Computed values

Pb5 S4 Te1 (P3m1) was studied in r2SCAN, where its D$_{calc}$ equals 6.045 g/cm^3, its nearest-neighbor distance averaged over all atoms equals 2.827 Å, its lattice parameter a equals 5.034 Å, its length of lattice vector c equals 32.35 Å and its average nearest-neighbor distance at the 4-coordinate Pb site equals 2.924 Å.
amorphous In$_{2}$O$_{3}$-HfO$_{2}$-Al$_{2}$O$_{3}$-SnO$_{2}$ (27.9 mol% HfO$_{2}$, 17.1 mol% SnO$_{2}$ and 11.6 mol% Al$_{2}$O$_{3}$, balance In$_{2}$O$_{3}$) was studied in r2SCAN+rVV10 (remark: a learned potential made the glass), where its material density equals 6.990 g/cm^3, its Young's modulus equals 132.033 GPa, its mean coordination of the cations equals 5.724, its average bond length equals 2.095 Å and its formation energy equals -2.381 eV/atom.
Cu1 P2 Sb1 (I$\bar{4}$2d) was studied in r2SCAN+rVV10, where its D$_{calc}$ equals 4.89 g/cm^3, its E$_{hull}$ (compound itself excluded from the hull) equals 173 meV per atom, its cohesion energy equals 3.46 eV/atom and its Fermi-level density of states equals 0.02 per eV per atom.
MgHgSi2As4 (I-4) was studied in r2SCAN, where its D$_{calc}$ equals 5.09 g/cm^3, its E$_{hull}$ (compound itself excluded from the hull) equals 17 meV per atom and its cohesion energy equals 3.11 eV/atom.
Ag2PbBeS4 (I-4) was studied in r2SCAN+rVV10, where its D$_{calc}$ equals 5.39 g/cm^3, its E$_{hull}$ (compound itself excluded from the hull) equals 120 meV per atom and its cohesion energy equals 3.61 eV/atom.
Within r2SCAN, Cd1 I1 Te1 (C2/m) is found to have a D$_{calc}$ of 5.21 g/cm^3, an E$_{hull}$ (compound itself excluded from the hull) of 20 meV per atom and a cohesion energy of 2.06 eV/atom.
Within r2SCAN, Mg2 O4 Ti1 (P4$_{1}$22) is found to have a D$_{calc}$ of 3.57 g/cm^3, an E$_{hull}$ (compound itself excluded from the hull) of 6 meV per atom and a cohesion energy of 5.94 eV/atom. When it is measured, the density is 3.52 g/cm³ (tetragonal).
Al1 Er1 O8 P2 (I$\bar{4}$m2) was studied in PBEsol, where its D$_{calc}$ equals 5.058 g/cm^3, its nearest-neighbor distance averaged over all atoms equals 1.652 Å, its lattice parameter a equals 6.619 Å, its length of lattice vector c equals 5.757 Å and its average nearest-neighbor distance at the 8-coordinate Al site equals 2.149 Å.
hexagonal Sb$_{2}$Te (P$\bar{3}$m1) was studied in vdW-DF3-opt2, where its D$_{calc}$ equals 6.45 g/cm^3 and its Fermi-level density of states equals 0.06 per eV per atom.
Mn1 Ni2 S3 (P$\bar{3}$m1) was studied in r2SCAN, where its D$_{calc}$ equals 4.96 g/cm^3, its E$_{hull}$ (compound itself excluded from the hull) equals 43 meV per atom and its cohesion energy equals 4.22 eV/atom.
Within r2SCAN, Co3PdN (Pm-3m) is found to have a D$_{calc}$ of 9.06 g/cm^3.
amorphous Se$_{66}$Sb$_{34}$ was studied in r2SCAN+rVV10 (remark: a learned potential made the glass), where its material density equals 5.155 g/cm^3 and its formation energy equals -0.138 eV/atom.